Computed values

Lu3ScC2F4 in Cm
functional: rVV10
unit-cell volume (20 atoms): 292.8 Å³

cubic SrTiO3 in Pm-3m
functional: PET-OMAD-S (machine-learned potential)
unit-cell volume (5 atoms): 58.85 Å³

Mg4S2SeTe in Amm2, orthorhombic
functional: HSE06
unit-cell volume: 417.6 Å³
number of formula units Z: 2

Rb2TlGaSe6 in Cm
functional: PET-OMat-S (machine-learned potential)
remark: doubtful: it relaxed to a cell whose proportions differ from the given one's by over 8%
unit-cell volume: 680.0 Å³
number of atoms in the cell: 20

Rb5NaO2Te in P4/mmm, tetragonal
functional: mBEEF
unit-cell volume (9 atoms): 329.8 Å³
volume per atom: 36.64 Å³

Ba2ZnAsSb in P21/m
functional: MACE-MPA-0 (machine-learned potential)
unit-cell volume: 359.1 Å³
number of atoms in the cell: 10
volume per atom: 35.91 Å³

Cd4ZnSe4Te in C2, monoclinic
functional: SevenNet-0 (machine-learned potential)
unit-cell volume: 594.6 Å³
number of formula units Z: 2

Al7Sb5As2 in R3m
functional: MACE-MPA-0 (machine-learned potential)
unit-cell volume (hexagonal axes): 1173 Å³
number of atoms in the cell: 42